## rhombohedral Cd<sub>3</sub>Pb<sub>4</sub>S<sub>3</sub>Se<sub>4</sub> (R3m, No. 160)
MACE-MPA-0 (machine-learned potential) results
unit-cell volume (hexagonal axes): 1085 Å³
number of formula units Z: 3
volume per atom: 25.84 Å³

## RhCo4 (I4/m)
GGA-PBEsol results
unit-cell volume: 112.1 Å³
number of formula units Z: 2

## KRbAu2O4 (Amm2)
PBE+D3 results
remark: doubtful: it relaxed to a cell whose proportions differ from the given one's by over 8%
unit-cell volume: 318.9 Å³
number of atoms in the cell: 16

## hexagonal Nb<sub>5</sub>C<sub>6</sub> (P6<sub>3</sub>/mcm, No. 193)
GGA-PBEsol results
unit-cell volume (22 atoms): 257.9 Å³

## tetragonal NaGa<sub>4</sub> (I4/mmm, No. 139)
r²SCAN results
unit-cell volume (10 atoms): 195.2 Å³

## D03-ordered Fe<sub>3</sub>Al
RPBE results
unit-cell volume (16 atoms): 196.5 Å³

## monoclinic Sc<sub>4</sub>Pt<sub>2</sub>In<sub>5</sub> (P2/m, No. 10)
r²SCAN results
unit-cell volume: 235.9 Å³
number of formula units Z: 1

## trigonal Y<sub>2</sub>InN<sub>3</sub> (P-3m1, No. 164)
GGA-PBEsol results
unit-cell volume (Z = 1): 81.98 Å³

## tetragonal InO (I4/mmm, No. 139)
GGA-PBEsol results
unit-cell volume: 144.0 Å³
number of atoms in the cell: 8
volume per atom: 18.00 Å³

## tetragonal Ag<sub>2</sub>InF<sub>6</sub> (P4<sub>2</sub>/mnm, No. 136)
r²SCAN results
unit-cell volume: 272.5 Å³
number of formula units Z: 2

## monoclinic RuCo<sub>2</sub>NiSi<sub>8</sub> (Cm, No. 8)
MACE-MPA-0 (machine-learned potential) results
unit-cell volume: 326.6 Å³
number of formula units Z: 2

## Sn2PbSi5 (P-42m)
HSE results
unit-cell volume: 205.1 Å³
number of formula units Z: 1

## BaSrAg2Se3 (Cm)
HSE results
unit-cell volume: 767.7 Å³
number of atoms in the cell: 28

## tetragonal LuHfF<sub>7</sub> (P4<sub>2</sub>mc, No. 105)
r²SCAN results
unit-cell volume (Z = 2): 274.5 Å³
volume per atom: 15.25 Å³

## tetragonal WTaGe<sub>2</sub>Si<sub>2</sub> (P4mm, No. 99)
SCAN results
unit-cell volume (Z = 1): 87.33 Å³

## TaRh8 (I4/mmm)
GGA-PBEsol results
unit-cell volume: 250.2 Å³
number of atoms in the cell: 18

## half-Heusler ZrNiSn (F-43m)
HSE results
unit-cell volume (Z = 4): 226.4 Å³

## hexagonal Nb<sub>4</sub>GaSnC<sub>2</sub> (P-6m2, No. 187)
r²SCAN results
unit-cell volume (Z = 1): 121.2 Å³

## Bi17W3O34 (P1)
r2SCAN+U results
unit-cell volume (54 atoms): 873.7 Å³

## tetragonal LiMnCrF<sub>6</sub> (P-42<sub>1</sub>m, No. 113)
r2SCAN+U results
unit-cell volume: 205.6 Å³
number of formula units Z: 2
volume per atom: 11.42 Å³

## orthorhombic TiGe<sub>7</sub>O<sub>16</sub> (Immm, No. 71)
HSE results
unit-cell volume: 451.7 Å³
number of formula units Z: 2
volume per atom: 9.410 Å³

## tetragonal W (I4/mmm, No. 139)
DFT-LDA results
unit-cell volume (2 atoms): 31.47 Å³

## orthorhombic Ba<sub>2</sub>AuGa (Amm2, No. 38)
r²SCAN results
unit-cell volume (Z = 2): 275.1 Å³
volume per atom: 34.39 Å³

## WO3 (Pm-3m)
GGA-PBEsol results
unit-cell volume (4 atoms): 54.92 Å³

## Cs2Cu2HfSe4 (P1)
MACE-MPA-0+D3(BJ) (machine-learned potential) results
unit-cell volume: 519.5 Å³
number of formula units Z: 2

## orthorhombic CdCoF<sub>4</sub> (Cmmm, No. 65)
MACE-MPA-0 (machine-learned potential) results
unit-cell volume: 171.3 Å³
number of atoms in the cell: 12

## orthorhombic SnSiO<sub>4</sub> (Pmma, No. 51)
GGA-PBEsol results
unit-cell volume: 271.9 Å³
number of formula units Z: 2

## tetragonal SrCrO<sub>3</sub>
r2SCAN+U results
unit-cell volume (Z = 1): 55.60 Å³

## orthorhombic Mn<sub>2</sub>Co<sub>2</sub>N (Cmmm, No. 65)
PET-OMat-S (machine-learned potential) results
unit-cell volume: 102.3 Å³
number of atoms in the cell: 10

## inverse Heusler Fe2CoSi (F-43m)
vdW-DF-cx results
unit-cell volume (16 atoms): 170.9 Å³

## Be2SSe (I-42d)
GGA-PBEsol results
unit-cell volume: 247.9 Å³
number of formula units Z: 4

## orthorhombic Cu<sub>3</sub>SbS<sub>4</sub> (Pmn2<sub>1</sub>, No. 31)
PET-OMAD-S (machine-learned potential) results
unit-cell volume: 302.6 Å³
number of atoms in the cell: 16